First-principles data

1. monoclinic Ba3BiRuIrO9 (Cc): r2SCAN m_h* along b 4.1 m₀, m_h* normal to the bc plane 5.7 m₀
2. monoclinic Na2Tl2PtO6 (C2/m): r2SCAN m_h* along b 1.5 m₀, hole mass 2° off the a-axis 2.5 m₀, effective hole mass along a direction tilted 2° from the normal to the a–b plane 12 m₀
3. rhombohedral Cs6ZnBr8 (R-3): r2SCAN+rVV10 m_h (∥ ab) 12 m₀, hole effective mass along the c axis 16 m₀
4. orthorhombic AgScGeS3 (Pnma): r2SCAN hole effective mass along the c axis 0.78 m₀, hole effective mass along the a axis 1.1 m₀, m_h* along b 2.6 m₀
5. PtRuO4 (I41md): r2SCAN m_h (∥ ab) 1.5 m₀, hole effective mass along the c axis 1.4 m₀
6. orthorhombic Ca2RuP4 (Pbca): r2SCAN hole effective mass along the c axis 0.76 m₀, hole effective mass along the a axis 0.87 m₀, m_h* along b 3.1 m₀
7. trigonal PbMnPtO6 (P-31c): r2SCAN m_h (∥ ab) 10 m₀, hole effective mass along the c axis 1.9 m₀
8. Ba2BN2Cl (R-3m): r2SCAN m_h (∥ ab) 4.0 m₀, hole effective mass along the c axis 21 m₀
9. BaMnSi3O9 (P-6c2): r2SCAN+U m_h (∥ ab) 7.9 m₀, hole effective mass along the c axis 1.7 m₀
10. rhombohedral Cs2HI (R-3m): r2SCAN+rVV10 m_h (∥ ab) 6.1 m₀, hole effective mass along the c axis 9.1 m₀
11. rhombohedral CsSr2AtO6 (R3): r2SCAN m_h (∥ ab) 6.8 m₀, hole effective mass along the c axis 25 m₀
12. rhombohedral RbKLiAs (R3m): r2SCAN+rVV10 m_h (∥ ab) 1.2 m₀
13. tetragonal HgZnTe2 (P-4m2): r2SCAN+rVV10 m_h (∥ ab) 0.38 m₀, hole effective mass along the c axis 0.48 m₀
14. CoIrSb6 (C2/m): r2SCAN hole effective mass along the a axis 0.061 m₀, m_h* along b 0.081 m₀, effective mass of holes along c* 0.11 m₀
15. rhombohedral Mg2CoNpO6 (R3): r2SCAN+U m_h (∥ ab) 33 m₀, hole effective mass along the c axis 31 m₀
16. zircon-type ScAsO4 (I41/amd): r2SCAN m_h (∥ ab) 2.1 m₀, hole effective mass along the c axis 6.2 m₀
17. monoclinic KC4O2F2 (P2/c): r2SCAN valence-band hole effective mass at an angle of 4° to c 16 m₀, m_h* along b 16 m₀, effective mass of holes at 4° to the bc-plane normal 49 m₀
18. orthorhombic MnVO4 (Cmcm): r2SCAN+U hole effective mass along the c axis 0.88 m₀, hole effective mass along the a axis 2.1 m₀, m_h* along b 19 m₀
19. tetragonal K3Mn2Br2Cl5 (I4/mmm): r2SCAN+U+rVV10 m_h (∥ ab) 5.7 m₀, hole effective mass along the c axis 2.5 m₀
20. orthorhombic CsMnPO4 (Pna21): r2SCAN+U hole effective mass along the c axis 3.2 m₀, hole effective mass along the a axis 30 m₀
21. trigonal KScGeCl6 (P-31c): r2SCAN+rVV10 m_h (∥ ab) 14 m₀, hole effective mass along the c axis 26 m₀
22. monoclinic SrP2 (P21/c): r2SCAN effective hole mass along a direction tilted 7° from the normal to the a–b plane 0.55 m₀, m_h* along b 0.87 m₀, hole mass 7° off the a-axis 2.5 m₀
23. rhombohedral KRuO3 (R-3): r2SCAN m_h (∥ ab) 1.1 m₀
24. tetragonal Cs2NaMg2H7 (I4/mmm): r2SCAN+rVV10 m_h (∥ ab) 0.81 m₀, hole effective mass along the c axis 4.6 m₀
25. orthorhombic KMgAuSe2 (Cmme): r2SCAN+rVV10 hole effective mass along the a axis 0.48 m₀, hole effective mass along the c axis 1.5 m₀, m_h* along b 1.8 m₀
26. rhombohedral CsCuBe2F8 (R-3): r2SCAN m_h (∥ ab) 6.4 m₀, hole effective mass along the c axis 5.5 m₀
27. rhombohedral YSb5O12 (R-3m): r2SCAN m_h (∥ ab) 1.4 m₀, hole effective mass along the c axis 5.0 m₀
28. monoclinic SnNb(PO4)2 (C2/m): r2SCAN m_h* along b 6.5 m₀, effective mass of holes along c* 18 m₀
29. rhombohedral Li2CdGeBr6 (R3): r2SCAN+rVV10 m_h (∥ ab) 2.1 m₀, hole effective mass along the c axis 3.4 m₀
30. SrCaSe2 (P63/mmc): r2SCAN+rVV10 m_h (∥ ab) 2.3 m₀, hole effective mass along the c axis 0.22 m₀
31. PbLuCuS3 (Cmcm): r2SCAN hole effective mass along the a axis 0.96 m₀, m_h* along b 2.2 m₀, hole effective mass along the c axis 2.9 m₀
32. monoclinic CsAlP2SeS6 (C2): r2SCAN+rVV10 effective hole mass along a direction tilted 10° from the normal to the a–b plane 2.5 m₀, hole mass 10° off the a-axis 2.6 m₀, m_h* along b 2.7 m₀